DFT results

According to r²SCAN, AgBaLiGeS₄ [I-4] (temperature: 300 K) has a 50% thermal conductivity accumulation frequency of 29 1/cm and a 90% thermal conductivity accumulation frequency of 83 1/cm.
According to HSE, RbCrSe2 [R-3m] (spins up-down-up-down) has a calculated band-gap energy of 1.88 eV.
According to HSE, Hf₂Fe₂Ca₃SiO₁₂ [I4₁/acd] has a calculated band-gap energy of 4.37 eV.
At the r2SCAN+rVV10 shifted to the HSE06 gap level, NH₄AlBr₄ [I4₁/a] shows an optical absorption edge at 1 μm⁻¹ (direct transitions only) of 5.40 eV, a calculated absorption onset relative to the band gap of 0.15 eV, an optical absorption edge at 10 μm⁻¹ (direct transitions only) of 6.19 eV, an α at 589 nm (direct transitions only) of 0.00 per μm and a maximum theoretical PV efficiency for a 0.5-micrometer-thick absorber (direct absorption only) of 0.0 %.
At the r²SCAN level, IrBiY₂O₈ [Cmmm] shows a root-mean-square displacement of yttrium atoms along a at 298 K of 0.082 angstrom, a root-mean-square displacement of yttrium atoms along b at 298 K of 0.074 angstrom, an rms displacement of Y along c at 298 K of 0.058 angstrom, a root-mean-square displacement of bismuth atoms along a at 298 K of 0.061 angstrom, a root-mean-square displacement of bismuth atoms along b at 298 K of 0.078 angstrom and an rms displacement of Bi along c at 298 K of 0.056 angstrom.
According to r²SCAN, Cd3Pt4Hg [I4/mmm] has an atomic volume of 17.1 Å³/atom.
At the HSE level, PbFCl-type EuOCl [P4/nmm] shows a calculated band-gap energy of 2.54 eV.
According to r²SCAN, IrTmGe [Pnma] has a mean atoms-in-molecules (AIM) charge on Tm of 1.65 e, a mean atoms-in-molecules (AIM) charge on Ir of -1.44 e and a mean atoms-in-molecules (AIM) charge on Ge of -0.21 e.
At the r2SCAN+U level, CaLaFeTiO6 [Pc] shows a bandgap pressure coefficient α_P of 0.3 meV/GPa, a calculated change in band gap per unit volumetric strain of -0.06 eV, a calculated a_V (lowest direct gap) of -0.18 eV, a logarithmic volume derivative of the magnetic moment of 0.05 and a bulk modulus B of 183 GPa.
According to r²SCAN, amorphous HfSiO₄ with an Au overlayer (remark: a learned potential made the glass) has a work function of the separated electrode of 5.12 eV and an unrelaxed work of separation of 0.215 J m⁻².
At the r²SCAN level, inverse spinel copper(II) gallate [P4₁22] shows an electron effective mass of 14.00 m0.
At the r²SCAN level, Zn₃RhHf₄ [P4/mmm] shows an imaginary part of the interband dielectric function at 0.5 eV of 44, an imaginary part of the interband dielectric function at 0.75 eV of 32, an imaginary part of the interband dielectric function at 1 eV of 30, an imaginary part of the interband dielectric function at 1.25 eV of 31, an imaginary part of the interband dielectric function at 1.5 eV of 30 and an imaginary part of the interband dielectric function at 2 eV of 24.
At the r²SCAN level, BaRhZn2Ge [P4/mmm] shows a Ba 5p electron count per atom (filled states) of 6.0, an occupied Ba 5p band centre relative to E_F of -14.01 eV, a Rh 4d electron count per atom (filled states) of 8.7, an occupied Rh 4d band centre relative to E_F of -3.24 eV, a Zn 3d electron count per atom (filled states) of 10 and an occupied Zn 3d band centre relative to E_F of -7.43 eV.
According to HSE, the Te 3d5/2 XPS peak of alpha-tellurium dioxide has a VBM-referenced binding energy (BE) of 570.96 eV.
According to GGA-PBEsol, PbCdAg₂S₄ [I-42m] has a lowest zone-center optical phonon frequency (negative if imaginary) of 37.27 1/cm.
According to r²SCAN, Mg14CoGa [Amm2] has a highest spin moment in any atom-centred sphere of 1.81 Bohr magnetons.
At the r²SCAN level, Sr₆N₃HCl₂ [P-3m1] shows a valence-band hole effective mass within the ab plane of 11 m0.
According to r2SCAN+rVV10 with HSE06 band edges, Sr on Ag's site in Ag2CdGeTeSe3 [Cm] has an E(+1/0) - E_VBM of 0.69 eV and an E_CBM - E(+1/0) of 0.01 eV.
According to r²SCAN, NiFeSi₄ [R-3m] has a shear modulus of 74.3 GPa, a Young modulus of 197 GPa, a Poisson ratio (ν) of 0.32, a D_calc of 4.93 g/cm^3, a bulk modulus B of 187 GPa and an A^U of 0.65.
At the r²SCAN level, Hf₂SrF₁₁ [Ibam] (remark: has imaginary modes; may be too low, without LO-TO splitting) shows a maximum phonon wavenumber of 612 1/cm.
According to r2SCAN+rVV10, C₁₇H₁₂BrClN₂O [P-1] has an average Bader volume of C of 10.2 Å3, an average Bader volume of H of 6.6 Å3, an average Bader volume of O of 18.4 Å3, an average Bader volume of N of 12.9 Å3, an average Bader volume of Br of 37.1 Å3 and an average Bader volume of Cl of 29.4 Å3.
At the r2SCAN+U+rVV10 level, Bi2VO4 [C2/m] shows an atomic volume of 16.7 Å³/atom.
At the r²SCAN level, C substituting for Si (C(Si)) in glassy Si₂N₂O (site-averaged) (remark: the same calculation in HSE06 failed its lab check in oxides; a learned potential made the glass) shows an E(+1/0) - E_VBM of 0.09 eV, an E(0/-1) - E_VBM of 2.74 eV, an E(-1/-2) - E_VBM of 2.06 eV and an E(0/-2) - E_VBM of 2.40 eV.
At the r²SCAN level, CuAu2Zn [I4/mmm] shows a lightness in the CIE L*a*b* color space of 91, a CIELAB a* (+ red, − green) of 3, a color parameter b* of 30 and a C* (CIELAB color) of 30.